Computed values

- MnPtIrO6 (space group P-31c): r2SCAN+U logarithmic volume derivative of the magnetic moment 1.11, B 97.9 GPa